Simulation summary

* SiTe3 in Pnma: r²SCAN+rVV10 nearest-neighbour bond length d(Si–Te) 2.52 angstrom
* Y5Co5In in Cmcm, orthorhombic: r²SCAN Co–Co nearest-neighbor distance 2.21 angstrom, nearest-neighbour bond length d(Co–In) 2.72 angstrom, nearest-neighbour bond length d(Y–Co) 2.90 angstrom
* CaCu2Zn10 in Fmmm: r²SCAN Cu–Cu nearest-neighbor distance 2.49 angstrom, Zn–Zn nearest-neighbor distance 2.49 angstrom, nearest-neighbour bond length d(Cu–Zn) 2.50 angstrom, nearest-neighbour bond length d(Ca–Zn) 3.10 angstrom
* CsRbBeCl4 in P2_1/m, monoclinic: r²SCAN+rVV10 nearest-neighbour bond length d(Be–Cl) 2.02 angstrom, nearest-neighbour bond length d(Rb–Cl) 3.19 angstrom, nearest-neighbour bond length d(Cs–Cl) 3.50 angstrom
* FrK4Br5 in Immm, orthorhombic: r²SCAN+rVV10 nearest-neighbour bond length d(K–Br) 3.23 angstrom, nearest-neighbour bond length d(Fr–Br) 3.41 angstrom
* Na2CuMnS4 in C2, monoclinic: r²SCAN nearest-neighbour bond length d(Mn–S) 2.15 angstrom, nearest-neighbour bond length d(Cu–S) 2.25 angstrom, nearest-neighbour bond length d(Na–S) 2.74 angstrom
* Ba3PuSe7 in Imm2, orthorhombic: r²SCAN+rVV10 Se–Se nearest-neighbor distance 2.37 angstrom, nearest-neighbour bond length d(Pu–Se) 2.88 angstrom, nearest-neighbour bond length d(Ba–Se) 3.25 angstrom
* Cs3Br2Cl in Immm, orthorhombic: r²SCAN+rVV10 nearest-neighbour bond length d(Cs–Cl) 3.48 angstrom, nearest-neighbour bond length d(Cs–Br) 3.57 angstrom
* HfZrSi2 in P21/m: r²SCAN Si–Si nearest-neighbor distance 2.46 angstrom, nearest-neighbour bond length d(Hf–Si) 2.72 angstrom, nearest-neighbour bond length d(Zr–Si) 2.72 angstrom
* AlNS2Cl4 in Pnma, orthorhombic: r²SCAN+rVV10 nearest-neighbour bond length d(N–S) 1.49 angstrom, nearest-neighbour bond length d(Al–Cl) 2.14 angstrom
* Ni3Ag5 in Cmmm, orthorhombic: r²SCAN nearest-neighbour bond length d(Ni–Ag) 2.64 angstrom, Ni–Ni nearest-neighbor distance 2.64 angstrom, Ag–Ag nearest-neighbor distance 2.74 angstrom
* YInS3 in R-3, rhombohedral: r²SCAN nearest-neighbour bond length d(In–S) 2.59 angstrom, nearest-neighbour bond length d(Y–S) 2.70 angstrom